With TM, we obtain for D022 Ni3V (-0.75% biaxial strain in the (001) plane) a DOS within ~0.2 eV of E_F of 0.654 states/eV per atom, a mean carrier speed at the Fermi energy of 2.781 10⁵ m/s, an energy relative to the unstrained structure of 1.433 meV atom⁻¹ and an average in-plane normal stress (+ tensile, − compressive) of -2.323 GPa.